DFT-HSE06 gives Ga2Mn2Y (space group I4/mmm, #139) (remark: not the ground state) a magnetic moment per formula unit of 8.13 μB.